First-principles data

When Rh2Sn on β-Ga2O3(100) is calculated with r2SCAN, the interfacial energy per unit area (γ_int) is 1.53 J/m².
We ran r2SCAN on Ga in contact with GaP(110) and found that its interfacial energy per unit area (γ_int) is 0.822 J/m².
We ran r2SCAN on Ni2P in contact with AlGaN2(0001) and found that its interfacial energy per unit area (γ_int) is 1.01 J/m².
We ran r2SCAN on YSe in contact with Si(111) and found that its interfacial energy per unit area (γ_int) is 0.33 J/m².